Computed values

Compound, Space group, Functional, Result
Eu(H2PO4)2, P1, r2SCAN+rVV10, average volume per atom 10.5 Å3/atom
Ti4PdSi, P4/mcc, r2SCAN, ε′(633 nm) -2.3; imaginary part of the dielectric constant at a wavelength of 633 nm 19
LiGaS2, Pca21, r2SCANh, formation energy -1.22 eV atom⁻¹
Bi4Se4I3Cl, Cm, LDA, average volume per atom 31.8 Å3/atom